DFT results

orthorhombic CeS₃Sc (space group Pnma) | r2SCAN | mean electron mass 18.00 m_e
ScNi4Al (space group F-43m) | r2SCAN | interband ε2 (3 eV) 13 | interband ε2 (5 eV) 9.8
hexagonal lanthanum(0001)/boron arsenide (111)B, coincidence cell 2 | r2SCAN+rVV10 | shortest distance across 3.08 Å
tetragonal Ba₂NNiPd (space group P4/mmm) | r2SCAN | elastic constant (C11) 109 GPa | elastic constant (C12) 34.0 GPa | elastic constant (C13) 26.2 GPa | elastic constant (C33) 214 GPa | elastic constant (C44) 15.6 GPa | elastic constant (C66) 26.0 GPa
chalcopyrite CdSnP2 (space group I-42d), Cd migration by the interstitial mechanism, charge: 2, path: the easiest that leads in all three directions | r2SCAN+rVV10 on a learned potential's paths | migration barrier in all three directions 0.47 eV
hexagonal HW (space group P6₃/mmc) | r2SCAN | shear modulus 172 GPa | Young's modulus 437 GPa | Poisson ratio 0.27 | density 17.5 g/cm³ | hydrostatic bulk modulus 316 GPa | universal anisotropy index 0.18
monoclinic BiSe₆Sn₅ (space group C2/m) | r2SCAN+rVV10 | mean Bader charge (Bi) 0.93 e | mean Bader charge (Sn) 0.88 e | mean Bader charge (Se) -0.88 e
tetragonal Mo₂Ni (space group I4/mmm) | r2SCAN | plasma frequency 6.60 eV | rms Fermi velocity 5.35 ×10⁵ m/s | resistivity times mean free path 6.68 ×10⁻¹⁶ Ω m² | lowest plasma frequency 4.72 eV | highest plasma frequency 7.37 eV | resistivity times mean free path along best axis 5.53 ×10⁻¹⁶ Ω m²